## beta-Cu2P2O7 (C2/m, No. 12)
r2SCAN+U results
heat of formation: -1.91 eV per atom